Computed values

| formula | symmetry | system | functional | remark | substitution energy [eV] |
|---|---|---|---|---|---|
| Sr$_3$PtSn$_3$ | P$\bar{1}$ | substitutional Na on the Sr site (15-fold site), substitution level 1/12 | r²SCAN | - | 1.39 |
| damiaoite (PtIn$_2$) | - | substitutional Pb on the Pt site, substitution level 1/8 | HSE06 | doubtful: it includes the strain energy of another functional's geometry | 2.24 |
| chalcopyrite AgAlSe2 | I-42d | Li substituting for Al, 1 in 8 | optPBE-vdW | - | 1.55 |
| SrMgPd5P2 | P4/mmm | As substituting for P, 1 in 8 | AM05 | doubtful: it includes the strain energy of another functional's geometry | 0.61 |
| Sc5Al3 | C2/m | Zn substituting for Al (next to 12 Sc), 1 in 12 | r²SCAN+SOC | doubtful: it includes the strain energy of another functional's geometry | 0.60 |
| strontium hafnate | Cmcm | substitutional Ba on the Sr site (8-fold site), substitution level 1/8 | PET-OMat-S+D3(BJ) (machine-learned potential) | - | 0.26 |
| ordered Ge$_{0.0625}$Si$_{0.9375}$ | R3 | substitutional Al on the Si site (site 5 of 7), substitution level 1/30 | PET-MAD-S 1.6 (machine-learned potential) | - | 0.35 |
| La$_4$AgZn$_3$ | P4/mmm | substitutional Zr on the La site (next to 4 Ag, 6 La and 4 Zn), substitution level 1/16 | r²SCAN+SOC | doubtful: it includes the strain energy of another functional's geometry | 0.66 |